Computed values

Formula  Symmetry  System  Method  Remark  Result
MgNH  P6/m  Al on Mg's site, site 6k at 0.13 0.72 0.5  DFT-HSE06  -  charge-state transition level (0/+1) referenced to the VBM 3.39 eV; charge-state transition level (0/+1) under the CBM 0.12 eV
CuInSiS4  #82  V_Si defect  DFT-HSE06  further charges may be stable  charge-state transition level (0/+2) referenced to the VBM 0.39 eV; charge-state transition level (0/+2) under the CBM 2.33 eV; charge-state transition level (-2/0) referenced to the VBM 1.97 eV; charge-state transition level (-2/0) under the CBM 0.75 eV
wurtzite ZnTe  #186  O_Te defect  DFT-HSE06  -  charge-state transition level (-1/0) referenced to the VBM 1.95 eV; charge-state transition level (-1/0) under the CBM 0.39 eV; charge-state transition level (-2/-1) referenced to the VBM 2.16 eV; charge-state transition level (-2/-1) under the CBM 0.19 eV
In2GeSe  #122  N_Se defect  DFT-HSE06  -  charge-state transition level (-1/0) referenced to the VBM 0.04 eV; charge-state transition level (-1/0) under the CBM 0.45 eV
BaSi7N10  Pc  S on N's site, site 2a at 0.22 0.16 0.34  DFT-HSE06  -  charge-state transition level (0/+1) referenced to the VBM 4.06 eV; charge-state transition level (0/+1) under the CBM 1.21 eV; charge-state transition level (-1/0) referenced to the VBM 4.20 eV; charge-state transition level (-1/0) under the CBM 1.08 eV
BaZnAsF  #129  Co_Zn defect  DFT-HSE06  -  charge-state transition level (-1/0) referenced to the VBM 1.00 eV; charge-state transition level (-1/0) under the CBM 0.01 eV
MgB2C2  #64  Mg_i defect  r2SCAN with HSE06 band edges  further charges may be stable  charge-state transition level (+1/+2) referenced to the VBM 1.55 eV; charge-state transition level (+1/+2) under the CBM 0.34 eV
MgAs2  #98  Te_As defect  DFT-HSE06  -  charge-state transition level (0/+1) referenced to the VBM 1.47 eV; charge-state transition level (0/+1) under the CBM 0.01 eV